Simulation summary

Within DFT (LDA), tetragonal Al$_5$P$_2$AsBi$_2$ (space group I-4m2, tetragonal) is found to have a conventional cell volume (20 atoms) of 486.7 Å³. trigonal YCuS$_2$ (space group P3m1, trigonal) was studied in DFT-r2SCAN, where its conventional cell volume (4 atoms) equals 81.00 Å³. Within DFT-HSE06, tetragonal NiMn$_2$O$_4$ (space group P4$_1$22, tetragonal) is found to have a conventional cell volume (28 atoms) of 294.0 Å³. orthorhombic TaNb$_2$Ru$_3$GeSi$_2$ (space group Amm2, orthorhombic) was studied in PET-MAD-S 1.6 (machine-learned potential), where its conventional cell volume equals 268.2 Å³ and its number of atoms in the cell equals 18. Within DFT-PBE, rhombohedral Pd$_5$InSn (space group R3m, rhombohedral) is found to have a conventional cell volume (hexagonal axes) of 376.7 Å³, a number of formula units Z of 3 and a volume per atom of 17.94 Å³. trigonal H$_2$Si$_2$O$_3$ (space group P321, trigonal) was studied in DFT-PBE, where its conventional cell volume (Z = 1) equals 127.3 Å³. Within DFT-PBEsol, rhombohedral InGaSc$_2$O$_6$ (space group R3, rhombohedral) is found to have a conventional cell volume (hexagonal axes) of 342.9 Å³, a number of formula units Z of 3 and a volume per atom of 11.43 Å³. ZrV5Cr2 (space group I4/mmm) was studied in r²SCAN+rVV10, where its conventional cell volume (Z = 2) equals 217.7 Å³ and its volume per atom equals 13.60 Å³.